Compound & Symmetry & Case & Method & Remark & Result \\
\hline
tetragonal PbTiO3 & - & hydrogen interstitial defect & HSE06 & - & (1+/0) donor level above the valence band 2.74 eV; (1+/0) donor level below the conduction band 0.38 eV; (0/1-) acceptor level above the valence band 2.99 eV; (0/1-) acceptor level below the conduction band 0.13 eV \\
YAu3 intermetallic & Pmmn & (010) slab, top layer a half-occupied layer of Au, then a half-occupied layer of Au and YAu & r2SCAN & - & outward displacement of the outermost Au atoms relative to the slab centre 0.04 Å \\
zinc nickel oxide ZnNiO2 & Pmmm & - & optB88-vdW & doubtful: it includes the strain energy of another functional's geometry & heat of formation -1.20 eV atom⁻¹ \\
IrAgCu2Ga4 intermetallic & P3m1 & - & MACE-MPA-0 (machine-learned potential) & - & lowest zone-center optical phonon frequency (negative if imaginary) 35.28 cm-1 \\
Li3CmI6 & C2 & - & r2SCAN+rVV10 & - & nearest-neighbour Li–I distance 2.94 Å; minimum Cm–I interatomic distance 3.07 Å \\
Sc5CoAl4 intermetallic & P4/mmm & - & r2SCAN & - & electric field gradient Vzz at Co 0.24 ×10²¹ V/m²; asymmetry parameter of the electric field gradient at Co 0.00; modulus of the cobalt nuclear quadrupole coupling e²Qq/h 2.43 MHz; highest ν_NQR(Co) 0.521 MHz \\
cesium rubidium silver bromide Cs2RbAg2Br7 & I4/mmm & - & r2SCAN+rVV10 & - & ε1 at 633 nm 0.19; imaginary part of the dielectric function at 633 nm 1.1 \\
Ni7Pt intermetallic & Fm-3m & - & r2SCAN with spin–orbit coupling & - & orbital contribution to the Pt magnetic moment with spins oriented along the a axis 0.065 Bohr magnetons \\